Simulation summary

When Y4BS3 (space group Pm-3m) is calculated with DFT (PBEsol), the bulk modulus is 103 GPa. When C14H6N2O4 (space group P-1) is calculated with r2SCAN meta-GGA, the r2SCAN gap without the coupling is 1.86 eV. When MnPd6Sn (space group P4/mmm) is calculated with r2SCAN meta-GGA, the mean Bader charge (Mn) is 0.96 e, the mean Bader charge (Pd) is -0.31 e and the mean Bader charge (Sn) is 0.89 e. When Pd5Se8 (space group F-43m) is calculated with r2SCAN meta-GGA, the rms displacement along one axis at 0 K (Pd) is 0.037 Å and the rms displacement along one axis at 0 K (Se) is 0.042 Å. When a Gd_Cu center in Cu2HfSe3 (space group C2/m) (4i site, fractional coordinates 0.29, 0, 0.56, growth regime where this defect forms most readily) is calculated with r²SCAN with HSE06 band edges, the formation energy with Fermi level in mid gap is 1.82 eV. We ran r²SCAN+U on MnBO3 (space group P2_1/m) and found that its energy above hull is 59 meV/atom and its density is 3.98 g/cm³. When Sc2Hf5O13 (space group R3) is calculated with r2SCAN meta-GGA, the calculated least direct gap is 4.72 eV. When the (310) surface of Cr2B (space group I4/mcm) (no spin) is calculated with r2SCAN meta-GGA, the surface energy is 4.03 J/m². We ran r2SCAN meta-GGA on SrPdIn6 (space group P4/mmm) (remark: metallic, and in good metals electrons carry most of the heat) and found that its bulk over shear modulus is 2.58, its longitudinal sound speed is 3.40 km/s, its transverse sound speed is 1.72 km/s, its mean sound speed is 1.93 km/s, its Debye temperature is 194 K and its minimum lattice thermal conductivity is 0.43 W/(m K). When RaPtCl6 (space group R-3m) (+1.5% (0001) biaxial strain) is calculated with DFT (PBEsol), the volume is 26.3 Å³ per atom. We ran HSE06 + SOC on n-type carriers in Sn3GeO5 (space group P2_1) and found that its highest power factor over relaxation time (300 K) is 8.1 ×10¹⁰ W/(m K² s), its highest power factor over relaxation time (600 K) is 24 ×10¹⁰ W/(m K² s) and its highest power factor over relaxation time (900 K) is 41 ×10¹⁰ W/(m K² s). We ran r2SCAN meta-GGA on SrThBr6 (space group R-3) (-1% (0001) biaxial strain) (remark: without LO-TO splitting) and found that its highest zone-center phonon frequency is 187 cm⁻¹. We ran r2SCAN meta-GGA on WFe3 (space group Cmcm) and found that its bulk modulus is 199 GPa. We ran r²SCAN+rVV10 on In(101) on Ta2O5(111) (B-type pentoxide structure) and found that its spacing is 1.99 Å. When MgSc2Te4 (space group Fd-3m) is calculated with HSE06 hybrid DFT, the calculated band gap is 1.16 eV. We ran r2SCAN meta-GGA on Nb4Zn (space group C2/m) and found that its states at the Fermi level is 0.96 per eV per atom. When Ta2AlC(0001) (P6_3/mmc)/NaLuS2(10-14) (R-3m) is calculated with r²SCAN+rVV10 (remark: this method failed a lab check: work of separation), the work of separation is 1.66 J/m². When FeAs2(001) (Pnnm)/CaSnF6(01-12) (R-3) is calculated with r²SCAN+rVV10 with HSE06 band edges, the valence offset (film less substrate) is 6.23 eV and the conduction offset (film less substrate) is -0.421 eV. When YTi2N3 (space group I4/mmm) is calculated with SevenNet-0 (machine-learned potential), the volume is 11.4 Å³ per atom. When Bi12SiO20(110) (I23)/AlGaAs2(112) (P-4m2) [zincblende (110)] is calculated with r²SCAN+rVV10 with HSE06 band edges, the valence offset (film less substrate) is -2.03 eV. When Mn3Fe2Ge3 (space group P6_3/mcm) is calculated with r2SCAN meta-GGA, the states at the Fermi level per eV per atom of its element (Mn 3d) is 0.44, the states at the Fermi level per eV per atom of its element (Fe 3d) is 0.67, the states at the Fermi level per eV per atom of its element (Ge 4s) is 0.046 and the states at the Fermi level per eV per atom of its element (Ge 4p) is 0.16. When SnAs3 (space group Pmm2) is calculated with r2SCAN meta-GGA, the formation energy is 0.04 eV per atom. We ran r²SCAN+rVV10 with HSE06 band edges on an Al_Mg center in magnesium telluromolybdate (space group P2_12_12) (Δμ at the growth limit of lowest defect ΔHf) (remark: further charges may be stable) and found that its formation energy with Fermi level at valence band top (charge +1) is -1.84 eV and its formation energy with Fermi level at valence band top (charge 0) is 1.33 eV. We ran r2SCAN meta-GGA on LaMnN3 (space group C2/m) and found that its formation energy is -0.85 eV per atom.